Simulation summary

Within r2SCAN+rVV10, HSI in P21 is found to have a density ρ of 3.70 g cm⁻³, an energy relative to competing phases of 90 meV atom⁻¹ and an E_coh of 2.29 eV/atom.
LaBiSb in No. 63 was studied in r2SCAN meta-GGA, where its density ρ equals 8.30 g cm⁻³, its energy relative to competing phases equals 89 meV atom⁻¹, its E_coh equals 3.85 eV/atom and its density of states at the Fermi energy equals 0.47 per eV per atom.
Within r2SCAN+D4, NbSeCl in C2/m is found to have a density ρ of 5.13 g cm⁻³ and an energy relative to competing phases of 35 meV atom⁻¹.
LuCuCd2Se4 in No. 156 was studied in r2SCAN+rVV10, where its density ρ equals 6.44 g cm⁻³, its energy relative to competing phases equals 43 meV atom⁻¹ and its E_coh equals 3.77 eV/atom.
Within r2SCAN+rVV10, BiAsTeS2 in No. 160 is found to have a density ρ of 6.15 g cm⁻³, an energy relative to competing phases of 31 meV atom⁻¹ and an E_coh of 3.08 eV/atom.
Na3Ni2OsO6 in No. 12 was studied in r2SCAN meta-GGA, where its density ρ equals 6.21 g cm⁻³, its energy relative to competing phases equals -25 meV atom⁻¹ and its E_coh equals 4.62 eV/atom.
CaCuTeI in No. 156 was studied in r2SCAN meta-GGA, where its density ρ equals 4.96 g cm⁻³, its energy relative to competing phases equals 77 meV atom⁻¹ and its E_coh equals 3.50 eV/atom.
Rb2LiYF6 in No. 225 was studied in DFT (PBE), where its density ρ equals 3.84 g cm⁻³, its energy relative to competing phases equals 24 meV atom⁻¹ and its E_coh equals 4.76 eV/atom.
ZnHfN2 in No. 186 was studied in r2SCAN+rVV10, where its density ρ equals 9.43 g cm⁻³, its energy relative to competing phases equals -62 meV atom⁻¹ and its E_coh equals 5.72 eV/atom.
LaNiSi2 in No. 63 was studied in r2SCAN meta-GGA, where its density ρ equals 5.85 g cm⁻³, its energy relative to competing phases equals -25 meV atom⁻¹, its E_coh equals 5.31 eV/atom and its density of states at the Fermi energy equals 0.41 per eV per atom.
ZrNbP in No. 62 was studied in DFT (PBE), where its density ρ equals 6.95 g cm⁻³, its energy relative to competing phases equals -103 meV atom⁻¹, its E_coh equals 6.67 eV/atom and its density of states at the Fermi energy equals 0.50 per eV per atom.
TlBi3O4Br2 in P4/mmm was studied in r2SCAN+rVV10, where its density ρ equals 8.59 g cm⁻³ and its E_coh equals 3.71 eV/atom.